DFT results

- SbS2 (P2_1): HSE06+D3(BJ) unit cell volume (24 atoms) 532.7 Å³
- Ta3NbW3 (Amm2): r2SCAN meta-GGA volume of the unit cell 476.8 Å³, number of formula units Z 4
- HfRhPb (Pnma): r2SCAN meta-GGA volume of the unit cell 242.5 Å³, number of formula units Z 4
- Co5Cu (P-6m2): r2SCAN meta-GGA unit cell volume (Z = 1) 64.82 Å³
- NiVF4 (Cmmm): r2SCAN+U unit cell volume (Z = 2) 141.5 Å³, volume per atom 11.79 Å³
- Zn2SeTe (P-4m2): PBE+U unit-cell volume 106.3 Å³, number of formula units Z 1
- RhSi2 (Fm-3m): PET-MAD-S 1.6 (machine-learned potential) volume of the unit cell (Z = 4) 180.7 Å³
- LaZnSbO (P4/nmm): r2SCAN meta-GGA volume of the conventional unit cell (Z = 2) 171.7 Å³